Calculated properties

* monoclinic BaB2Se4 in #9: r2SCAN+rVV10 G 17.2 GPa, E 43.6 GPa, Poisson's ratio σ 0.27, calculated density 4.67 g/cm^3, bulk modulus B 28.3 GPa, universal anisotropic index 1.5